compound & symmetry & system & method & remark & result \\
\hline
AgBrSSr & R$\bar{3}$m & - & r²SCAN+rVV10 shifted to the HSE06 gap & - & long-wavelength refractive index 2.11; ε$_{inf}$ 4.45; 589 nm refractive index 2.21; birefringence in the long-wavelength limit 0.022; 589 nm birefringence 0.036; ν$_d$ 12 \\
CaCu$_3$Se$_3$ & P6$_3$/mmc & - & r²SCAN+rVV10 & - & V/N 20 Å^3/atom \\
LaMg$_4$Ni$_2$ & P4$_2$/mnm & - & r²SCAN & - & bulk modulus B$_0$ 56 GPa \\
FeS$_6$Ti$_3$ & P$\bar{3}$1c & (10$\bar{1}$0) face, half a plane of Fe$_2$S$_4$ termination above Ti$_3$S$_4$ & r²SCAN & - & site-projected magnetic moment of the outermost Fe atoms 3.04 Bohr magnetons \\
C$_{32}$H$_{22}$F$_{10}$N$_2$O$_6$ & P$\bar{1}$ & H-site vacancy, site 2i at 0.26 0.74 0.36 & HSE & further charges may be stable & charge-state transition level (+/0) referenced to the VBM 0.48 eV; charge-state transition level (+/0) under the CBM 3.06 eV \\
Ni$_2$SbZr & P6$_3$/mmc & one nickel and one antimony atom with their lattice sites swapped, charge: 0 & r²SCAN & - & energy required to interchange two atoms on nearby lattice sites 3.02 eV \\
Ac$_2$MgO$_6$Sn & P2$_1$/c & - & r²SCAN shifted to the HSE06 gap & - & refractive index at 589 nm nearly normal to the ab plane 2.00; index of refraction for b-polarized light (589 nm) 2.01; refractive index n at 8° from [100] (λ = 589 nm) 2.02 \\
BaNaSb & P$\bar{6}$2m & - & r²SCAN+rVV10 shifted to the HSE06 gap & - & long-wavelength refractive index 2.88; ε$_{inf}$ 8.30; 589 nm refractive index 3.66; birefringence in the long-wavelength limit 0.022; 589 nm birefringence 0.436; energy at which direct absorption first reaches 1 per micrometre 1.44 eV \\
C$_{10}$H$_8$Br$_2$Fe & P2$_1$ & at 1 GPa & rVV10 & - & wavenumber of the lowest-lying optical phonon at the Brillouin zone centre (negative if imaginary) 35.18 cm⁻¹ \\
Ca$_2$O$_3$Zn & Cmc2$_1$ & - & r²SCAN & - & calculated E$_{gap}$ 3.0 eV \\
Rb$_2$KCoF$_6$ & C2/m & - & r²SCAN+U & - & EFG tensor eigenvalue V$_{zz}$ for Rb -1.09 ×10²¹ V/m²; Rb-site field-gradient asymmetry parameter 0.92; modulus of the rubidium nuclear quadrupole coupling e²Qq/h 3.51 MHz; max. NQR freq. (Rb) 1.99 MHz; EFG tensor eigenvalue V$_{zz}$ for K 0.60 ×10²¹ V/m²; K-site field-gradient asymmetry parameter 0.71 \\
wurtzite zinc(II) oxide & P6$_3$mc & complex formed by an O-site vacancy and a Ga atom occupying a Zn lattice site & HSE & - & E$_b$ for (Ga$_\text{Zn}$-V$_\text{O}$)[3+] formed from Ga$_\text{Zn}$[+] + V$_\text{O}$[2+] (positive if bound) -1.14 eV; E$_b$ for (Ga$_\text{Zn}$-V$_\text{O}$)[+] formed from Ga$_\text{Zn}$[+] + V$_\text{O}$[0] (positive if bound) -0.41 eV \\